{"compound": "YTiRu2", "space_group": "P4/mmm, #123", "method": "DFT-r2SCAN", "density of states at the Fermi level [per eV per atom]": 0.40}
{"compound": "LuCoGa5", "space_group": "P4/mmm, #123", "method": "DFT-r2SCAN", "density of states at the Fermi level [per eV per atom]": 0.25}
{"compound": "HfCrP", "space_group": "Pnma, #62", "method": "DFT-r2SCAN", "density of states at the Fermi level [per eV per atom]": 0.25}
{"compound": "CeFe2Al8", "space_group": "Pbam, #55", "method": "DFT-r2SCAN", "density of states at the Fermi level [per eV per atom]": 0.31}
{"compound": "ordered Hf0.5Zr1.5SnN", "space_group": "P3m1, #156", "method": "DFT-r2SCAN", "density of states at the Fermi level [per eV per atom]": 0.42}
{"compound": "ZrZn3", "space_group": "P63/mmc, #194", "method": "DFT-r2SCAN", "density of states at the Fermi level [per eV per atom]": 0.42}
{"compound": "CoNi2As4", "space_group": "C2/m, #12", "method": "DFT-r2SCAN", "density of states at the Fermi level [per eV per atom]": 0.39}
{"compound": "Tb2CoGa8", "space_group": "P4/mmm, #123", "method": "DFT-r2SCAN", "density of states at the Fermi level [per eV per atom]": 0.32}
{"compound": "Sr2Au4Ge3Sb", "space_group": "P-4m2, #115", "method": "DFT-r2SCAN", "density of states at the Fermi level [per eV per atom]": 0.36}
{"compound": "ScNi4Al", "space_group": "F-43m, #216", "method": "DFT-r2SCAN", "density of states at the Fermi level [per eV per atom]": 0.75}
{"compound": "CuAuSb2", "space_group": "Amm2", "method": "DFT-r2SCAN", "density of states at the Fermi level [per eV per atom]": 0.29}
{"compound": "Nb6Mo3Rh", "space_group": "P21/m, #11", "method": "DFT-r2SCAN", "density of states at the Fermi level [per eV per atom]": 0.63}
{"compound": "Sr3MgAl8", "space_group": "R3m, #160", "method": "DFT-r2SCAN", "density of states at the Fermi level [per eV per atom]": 0.48}
{"compound": "Ta3O8", "space_group": "Pmma, #51", "method": "DFT-r2SCAN", "density of states at the Fermi level [per eV per atom]": 0.24}
{"compound": "CaAgAu2", "space_group": "Cmcm, #63", "method": "DFT-r2SCAN", "density of states at the Fermi level [per eV per atom]": 0.29}
{"compound": "LaSbOTe2", "space_group": "P4/nmm, #129", "method": "r2SCAN+rVV10", "density of states at the Fermi level [per eV per atom]": 0.017}
{"compound": "RbCaMn2I8", "space_group": "P-3, #147", "method": "r2SCAN+U+rVV10", "density of states at the Fermi level [per eV per atom]": 0.62}
{"compound": "Sc2Pd6Pt", "space_group": "Fmmm, #69", "method": "DFT-r2SCAN", "density of states at the Fermi level [per eV per atom]": 0.43}
{"compound": "NiSnBi", "space_group": "R-3m, #166", "method": "r2SCAN+rVV10", "density of states at the Fermi level [per eV per atom]": 0.32}
{"compound": "CaLaS2", "space_group": "P4/mmm", "method": "DFT-r2SCAN", "density of states at the Fermi level [per eV per atom]": 0.31}
{"compound": "La2MgN", "space_group": "Imma, #74", "method": "r2SCAN+rVV10", "density of states at the Fermi level [per eV per atom]": 0.84}
{"compound": "BaCo2Al5", "space_group": "Immm, #71", "method": "DFT-r2SCAN", "density of states at the Fermi level [per eV per atom]": 0.48}
{"compound": "Hf2ZrRu", "space_group": "P4/mmm, #123", "method": "DFT-r2SCAN", "density of states at the Fermi level [per eV per atom]": 0.83}
{"compound": "Cr2Cu3Sb4", "space_group": "P63/mmc", "method": "DFT-r2SCAN", "density of states at the Fermi level [per eV per atom]": 0.41}